First-principles data

compound & space group & case & functional & remark & result \\
\hline
non-crystalline (TiO2)0.634(Nb2O5)0.242(SiO2)0.124 & - & - & r2SCAN+rVV10 & a learned potential made the glass & isochoric specific heat capacity from harmonic phonons at 500 K 0.702 J g⁻¹ K⁻¹; isochoric specific heat capacity from harmonic phonons at 600 K 0.730 J g⁻¹ K⁻¹ \\
La3SbAs2 & Immm, No. 71 & - & r2SCAN+rVV10 & - & real permittivity ε′ at 633 nm 8.4; imaginary dielectric function ε2(633 nm) 8.7 \\
Y3Zn2Ga7 & Cmmm, No. 65 & - & r2SCAN & - & stiffness coefficient c44 56.0 GPa; stiffness coefficient c55 57.7 GPa; stiffness coefficient c66 56.1 GPa \\
Co2AlSi2 & P-3m1, No. 164 & -1% equibiaxial strain in (0001) & HLE17 & - & near-Fermi-level density of states (DOS, window half-width ≈ 0.2 eV) 0.272 states/eV per atom \\
MgTiRh4Zn2 & P4/mmm & - & r2SCAN & - & shear modulus μ 81.5 GPa; modulus of elasticity 213 GPa; transverse contraction ratio 0.31; density 9.21 g/cm^3; bulk modulus under hydrostatic loading 182 GPa; universal anisotropy index (5G_V/GR + KV/KR − 6) 0.25 \\
ordered Mg0.5Cd0.5Te & P3m1, No. 156 & n-type carriers & r2SCAN+SOC & - & maximum S²σ/τ at room temperature 14 ×10¹⁰ W/(m K² s); maximum S²σ/τ at 600 K 35 ×10¹⁰ W/(m K² s); maximum S²σ/τ at 900 K 60 ×10¹⁰ W/(m K² s) \\
Rh2InSn2 & Pmmn, No. 59 & - & r2SCAN & - & Rh-4d N(EF) per eV per Rh atom 0.53; In-5s N(EF) per eV per In atom 0.058; In-5p N(EF) per eV per In atom 0.22; Sn-5s N(EF) per eV per Sn atom 0.071; Sn-5p N(EF) per eV per Sn atom 0.27 \\
NaCaAlF6 & P21/c, No. 14 & - & r2SCAN & - & energy above hull (E_hull) 6 meV per atom; cohesive energy (E_coh) 5.16 eV atom⁻¹; density 2.98 g/cm^3 \\
amorphous InGaZnO4 & - & interstitial O, mean over sites & HSE06 & this method failed its lab check; a learned potential made the glass & E(0/2-) - E_VBM 1.74 eV; E_CBM - E(0/2-) 0.95 eV \\
InGaS3 & Cmc21, No. 36 & vacant Ga site, at the allowed chemical potentials that minimize its formation energy & r2SCAN+rVV10 with HSE06 band edges & further charges may be stable & formation energy E_f of the defect with charge -3 for a Fermi level at the top of the valence band 7.53 eV \\
Ba4SeTe3 & Cmmm & neutral Te vacancy (site 2 of 2), 32-atom cell, from the pure elements & PBEsol & doubtful & E_form 3.76 eV \\
LiCaCoF6 & C2/c, No. 15 & - & HSE06 & - & magnitude of the largest Co magnetic moment within atomic spheres 3.22 μB; magnitude of the largest F magnetic moment within atomic spheres 0.11 μB \\